DFT results

DFT (r2SCAN) gives MgZn3 [Pmmn] a Zn 3d orbital occupancy per atom of 10 and a band center ε_3d − E$_F$ of occupied Zn states of -7.86 eV.